Compound	Space group	Functional	C11 [GPa]	C12 [GPa]	C13 [GPa]	C33 [GPa]	C44 [GPa]	C66 [GPa]
Y5AuZn4	P4/mmm	DFT-r2SCAN	108	52.0	51.2	104	46.7	48.3